Calculated properties

Task: estimate the GW (G0W0@PBEsol) result for CaSnO3 in Cmcm.
Answer: theoretical Eg (direct) 4.244 eV

Task: estimate the AM05 result for AuCu2Hf2In2Ni in P-4m2.
Answer: electronic DOS in a window of about ±0.2 eV centered on the Fermi energy 0.229 states/eV per atom

Q: What does r2SCAN+rVV10 give for C12H8FeMoN2O4 in P2_1/m?
A: The magnetic moment at the Fe site is 3.42 μ_B.

Q: What does r2SCAN give for B6In4O15 in R3?
A: The average electron effective mass is 0.56 mₑ.

Task: estimate the MS-PBEl result for Rb-site Cs in AgC2Rb in P4/mmm (1 in 8).
Answer: theoretical maximum bandgap in the neighbourhood of the Fermi energy 2.772 eV and theoretical energy gap between occupied and unoccupied states 2.772 eV

Task: estimate the r2SCAN result for largely disordered Al3Pt on amorphous HfO2 with 7 O/nm² between them (remark: a learned potential made the glass).
Answer: work function Φ of the detached electrode 4.614 eV

Task: estimate the r2SCANh result for AgGaS3Zn in Cm (+2% biaxial strain in the (001) plane, other dimensions held).
Answer: theoretical Eg (direct) 1.757 eV

Q: What does r2SCAN with HSE06 band edges give for O-site F in MgO4Se in Pnma (site 8d at 0.12 0.05 0.33)?
A: The luminescence band width at 300 K for capture of a hole by the defect with charge 0 is 0.83 eV.

Task: estimate the LDA result for V3Mo3Sn2 in R32 (1 + 1 superlattice).
Answer: electronic DOS in a window of about ±0.4 eV centered on the Fermi energy 0.601 states/eV per atom

Q: What does r2SCAN give for CdFe2Y3 in P4/mmm (on the lattice of Y3Fe2Zn) (remark: doubtful: it relaxed to a cell whose proportions differ from the given one's by over 8%)?
A: The lowest Γ-point phonon frequency excluding acoustic modes (imaginary reported as negative) is 55.19 cm^-1.

Task: estimate the r2SCAN+rVV10 with HSE06 band edges result for Se-site N in GeIn2Se in I-42d (in the growth that favours it most).
Answer: ΔEf(q = 0) with the Fermi energy at the VBM 2.39 eV and ΔEf(q = -1) with the Fermi energy at the VBM 2.43 eV

Task: estimate the r2SCAN+rVV10 result for ClRhSe in P3m1.
Answer: average electron effective mass 1.10 mₑ

Task: estimate the r2SCAN+rVV10 result for the 121Sb Mössbauer resonance in Ag2GeSbSe4 in Pmn2_1.
Answer: isomer shift at Sb nuclei (InSb standard) -5.37 mm/s, nuclear quadrupole coupling constant of antimony 1.40 mm/s, Sb-site Vzz -3.19 ×10²¹ V/m² and EFG asymmetry (Sb) 0.95

Q: What does r2SCAN give for In2O18Se6Sr3 in R-3c?
A: The effective mass of electrons in the (001) plane is 1.3 mₑ and the effective electron mass in the c direction is 2.5 mₑ.

Q: What does r2SCAN+rVV10 with HSE06 band edges give for Ta (110) on a diamond-type C (110) substrate?
A: The electron injection barrier is 4.19 eV.

Task: estimate the r2SCAN result for LaNiRhSi2 in P4/nmm.
Answer: enthalpy of formation -1.0 eV per atom

Q: What does r2SCAN give for the 151Eu Mössbauer spectrum of EuNi9In2 in P4/mbm?
A: The isomer shift at Eu nuclei (EuF3 standard) is -4.8 mm/s, the nuclear quadrupole coupling constant of europium is -4.84 mm/s, the Eu-site Vzz is -3.85 ×10²¹ V/m² and the EFG asymmetry (Eu) is 0.00.

Q: What does PBEsol give for Al6CoNiRh4 in C2/m?
A: The lowest Γ-point phonon frequency excluding acoustic modes (imaginary reported as negative) is 140.9 cm^-1.

Q: What does r2SCAN+DMFT at 600 K with a fixed double counting, paramagnetic give for Co2Ni2Sn3Zr3 in I-4m2 (double counting: fixed, bands: r2scan, kelvin: 600)?
A: The band gap of the paramagnetic state from DMFT is 0.0 eV, the largest screened local moment along one axis from paramagnetic DMFT is 1.25 μ_B and the maximum DMFT instantaneous local moment √⟨m_z²⟩ is 1.63 μ_B.

Task: estimate the r2SCAN+rVV10 result for Sm(HSeO3)(SeO3)·2H2O in P2_12_12_1.
Answer: hole effective mass along a 4.6 mₑ, hole effective mass along the c axis 19 mₑ and hole effective mass along the b axis 27 mₑ

Q: What does PBEsol give for AsNbS in Immm (-1.5% uniaxial strain along [001])?
A: The lowest Γ-point phonon frequency excluding acoustic modes (imaginary reported as negative) is -64.53 cm^-1.

Task: estimate the r2SCAN+rVV10 result for a neutral missing Cd atom in CdHg2MgTe4 in I-42m (Cd-rich).
Answer: energy of formation 2.5 eV

Q: What does HSE06 with spin–orbit coupling give for electron carriers in AuPbY in F-43m?
A: The maximum power factor divided by relaxation time at 600 K with a Seebeck coefficient magnitude of at least 100 μV/K is 30 ×10¹⁰ W/(m K² s) and the maximum power factor divided by relaxation time at 900 K with a Seebeck coefficient magnitude of at least 100 μV/K is 64 ×10¹⁰ W/(m K² s).

Q: What does r2SCAN+U give for Fe2O5Pd in C2/c (at 300 K)?
A: The frequency below which phonons contribute 50% of κL in 100 nm grains is 97 cm^-1 and the frequency below which phonons contribute 90% of κL in 100 nm grains is 240 cm^-1.

Q: What does r2SCAN+rVV10 give for Cl4FK5 in I4/mmm?
A: The m*_DOS (electrons) is 0.59 mₑ, the effective density of states in the conduction band at 300 K is 1.1e+19 cm⁻³, the splitting between the lowest and second-lowest conduction bands is 0.74 eV, the effective mass of a hole (m*h) is 3.5 mₑ, the mdh* is 5.5 mₑ and the effective DOS Nv (T = 300 K) is 3.2e+20 cm⁻³.

Task: estimate the r2SCAN result for AuCuSb3 in P-6c2.
Answer: Im ε_inter at ħω = 3 eV 13 and Im ε_inter at ħω = 5 eV 4.9

Q: What does RPA+ on r2SCAN's orbitals give for interstitial Ca (Ca_i) diffusion in zinc-blende TeZn (+2 charge state) (remark: this method missed its lab check)?
A: The activation energy for 3D migration is 1.37 eV.

Q: What does r2SCAN+U give for NiSc2GeO6 in R3?
A: The maximum local spin magnetic moment μ_spin within a sphere is 1.69 μ_B.

Q: What does r2SCAN with HSE06 band edges give for Sr-site Er in F6MgSrZn in P-31c (in the growth that favours it most)?
A: The ΔEf(q = +1) with the Fermi energy at the VBM is -3.83 eV, the ΔEf(q = 0) with the Fermi energy at the VBM is 2.50 eV and the ΔEf(q = -1) with the Fermi energy at the VBM is 9.89 eV.

Task: estimate the PBEsol result for CoMn5 in P-62m.
Answer: atomic volume 10 Å³ per atom

Task: estimate the r2SCAN result for Ni2RhInB in P4/mmm.
Answer: incompressibility 193 GPa

Q: What does r2SCAN+U give for V3(PO4)4 in P21/c?
A: The theoretical E_gap is 0.9 eV.